DFT results

r²SCAN0 predicts that hexagonal lithium iodate has a unit cell volume (10 atoms) of 131.0 Å³ and a volume per atom of 13.10 Å³.
r²SCAN+rVV10 predicts that NaMgAs (sodium magnesium arsenide) [P4/nmm] has a conventional cell volume (Z = 2) of 135.8 Å³ and a volume per atom of 22.63 Å³.
r²SCAN+rVV10 predicts that MnO3Cl [Cmc21] has a unit-cell volume (20 atoms) of 327.8 Å³ and a volume per atom of 16.39 Å³.
r²SCAN gives FeRe2O6 (iron rhenium oxide) [P42/mnm] a unit cell volume (18 atoms) of 189.7 Å³.
GGA-PBEsol gives AuPbSeF [P4/nmm] a unit-cell volume of 155.4 Å³ and a number of atoms in the cell of 8.
DFT-LDA predicts that BaCaBO3F [P-6] has a volume of the unit cell (Z = 1) of 97.86 Å³ and a volume per atom of 13.98 Å³.
r²SCAN gives Cs2SrTa2O7 (cesium strontium tantalum oxide) [P-1] a cell volume of 526.3 Å³, a number of formula units Z of 2 and a volume per atom of 21.93 Å³.
r²SCAN predicts that Cr2TiSe4 [Cm] has a unit cell volume (Z = 2) of 284.3 Å³.
r²SCAN gives intermetallic ScNi2Al2 [P4/nmm] a volume of the conventional unit cell of 149.9 Å³, a number of formula units Z of 2 and a volume per atom of 14.99 Å³.
GGA-PBEsol gives BaNiN (barium nickel nitride) [Pnma] a volume of the conventional unit cell (12 atoms) of 234.6 Å³.
LAK gives hexagonal Laves phase TaFe2 a unit cell volume of 172.7 Å³ and a number of formula units Z of 4.
r²SCAN+D3(BJ) predicts that 4H-tin disulfide has a unit cell volume (Z = 2) of 137.9 Å³.
vdW-DF2 predicts that Sn4Ge5Si5 [R3m] has a cell volume (hexagonal axes, Z = 3) of 1181 Å³ and a volume per atom of 28.12 Å³.
MACE-MPA-0+D3(BJ) (machine-learned potential) predicts that germanium diselenide (GeSe2) [P21/c] has a conventional cell volume (Z = 4) of 322.1 Å³ and a volume per atom of 26.84 Å³.
r²SCAN predicts that rock-salt YBi [Fm-3m] has a cell volume (Z = 4) of 253.6 Å³.
Stillinger-Weber (force field) predicts that CdHgZn2Se4 (cadmium mercury zinc selenide) [P3m1] has a unit cell volume of 201.4 Å³ and a number of formula units Z of 1.